## CaNiSi<sub>2</sub> in P6<sub>3</sub>/mmc
DFT-r2SCAN results
N(E<sub>F</sub>): 0.30 per eV per atom

## Y<sub>3</sub>Mg<sub>4</sub>Au<sub>4</sub> in Immm
DFT-r2SCAN results
width of the hyperbolic frequency range: 0.00 eV
interband ε<sub>2</sub> averaged over 800–2500 nm: 39

## Pd2GeSi in P4mm
DFT-PBEsol results
frequency of the lowest Γ-point optical mode (negative values denote imaginary frequencies): 111.2 cm⁻¹
phonon resistivity ρ<sub>ph</sub> perpendicular to c at room temperature: 14.18 μΩ cm
c-axis resistivity due to electron-phonon scattering at room temperature: 8.884 μΩ cm
electron-phonon coupling constant λ: 0.279
conduction-electron mean free path at room temperature: 13.58 nm

## half-Heusler NbFeSb, (111) facet, top layer Sb, then Fe, from the bulk band edges
DFT-HSE06 results
surface ionization energy: 5.18 eV

## TiIrF<sub>5</sub> in Cmmm
r2SCAN+U+rVV10 results
mean atomic volume: 16.3 Å³/atom

## BaP<sub>10</sub> in Cmc2<sub>1</sub>, (010) facet, top layer BaP, then 2 P, from the bulk band edges
DFT-HSE06 results
surface ionization energy: 4.58 eV

## Te<sub>4</sub>O<sub>9</sub> in R-3, O vacancy, site 18f at 0.02 0.17 0.26
DFT-HSE06 results
(0/+2) thermodynamic transition level above the valence band edge: 1.61 eV
(0/+2) thermodynamic transition level below the conduction band edge: 1.96 eV

## ZrTa<sub>4</sub>Nb<sub>5</sub> in P4/mmm
DFT-r2SCAN results
unscreened Drude plasma energy: 6.59 eV
smallest principal Drude plasma energy ħω_p: 4.72 eV
lowest bulk plasmon energy: 13.51 eV
−ε<sub>1</sub>/ε<sub>2</sub> at 633 nm: 0.52
solar absorptivity of the opaque material: 31 %
visible light transmittance of a 10 nm film: 34 %

## Ca<sub>4</sub>In<sub>3</sub> in R-3
DFT-r2SCAN results
reflectance at a wavelength of 450 nm: 54 %
reflectance at a wavelength of 550 nm: 59 %
reflectance at a wavelength of 633 nm: 62 %
reflectance at a wavelength of 650 nm: 62 %

## monoclinic ZrO2 in P21/c, N on O's site next to N on O's site
DFT-HSE06 results
remark: shallow levels aren't counted
most negative stable charge state: -2 e

## LaAuO3 in Pbcm
DFT-r2SCAN results
bulk modulus B<sub>0</sub>: 116 GPa

## ZnSnPAs in R3m
DFT-HSE06 results
calculated minimum direct band gap: 0.552 eV
harmonic mean of the directional hole effective masses: 0.160 m0

## Ba<sub>2</sub>Mg<sub>4</sub>CoPt in Amm2, 1 + 1 superlattice
mBEEF results
average DOS within approximately ±0.4 eV of the Fermi level: 0.562 states/eV per atom
spin polarization around the Fermi energy: -5.60 %
maximum spin magnetic moment on a single atom: 1.669 Bohr magnetons

## Rb<sub>2</sub>CaMgAs<sub>2</sub> in P-4m2
DFT-PBEsol results
remark: doubtful
direction-averaged optical dielectric constant: 6.610
polarization-averaged long-wavelength refractive index: 2.571

## SnO(SO4) in C2/c, (110) surface, ending in O over OS, from the bulk band edges
DFT-r2SCAN results
surface electron affinity (EA): 6.12 eV

## BaInGa2 in Pnma
DFT-r2SCAN results
Bader volume averaged over Ba sites: 28.8 Å^3
Bader volume averaged over In sites: 28.2 Å^3
Bader volume averaged over Ga sites: 25.6 Å^3

## Pu<sub>2</sub>O<sub>3</sub> in P-3m1, (10-11) facet, 8.5 Å film
DFT-r2SCAN results
remark: doubtful
WF: 2.35 eV

## Ba8SiGe3O16 in Pm
DFT-r2SCAN results
remark: doubtful
harmonic mean of the directional hole effective masses: 3.469 m0

## Mg<sub>5</sub>In<sub>2</sub>Ga<sub>2</sub> in Cmce
DFT-r2SCAN results
ρ × λ (worst axis): 21.5 ×10⁻¹⁶ Ω m²

## Ag<sub>2</sub>CdSiSe<sub>3</sub>S in Cm
DFT-r2SCAN results
bulk modulus B<sub>0</sub>: 55 GPa

## AgGa<sub>3</sub>As<sub>2</sub>S<sub>2</sub> in Pmc2<sub>1</sub>
DFT-HSE06 results
calculated minimum direct band gap: 1.32 eV
calculated electronic band gap E<sub>g</sub> with SOC included: 1.29 eV
calculated density: 4.91 g/cc
energy relative to the most stable decomposition products: 19 meV atom⁻¹

## La3PdZn in C2/m
DFT-r2SCAN results
Re ε<sub>r</sub> at 633 nm wavelength: -7.8
absorptive part ε<sub>2</sub> of the complex permittivity for 633 nm light: 23

## CuNiV4O12 in C2, at 300 K
r2SCAN+U results
lattice thermal conductivity along the a axis within a single 100 nm grain: 1.9 W m⁻¹ K⁻¹
intragrain lattice thermal conductivity along b for a grain size of 100 nm: 1.8 W m⁻¹ K⁻¹
intragrain lattice thermal conductivity along c for a grain size of 100 nm: 2.5 W m⁻¹ K⁻¹

## Ca<sub>2</sub>PdCl<sub>8</sub> in C2/m
r2SCAN+rVV10 results
calculated minimum direct band gap: 1.45 eV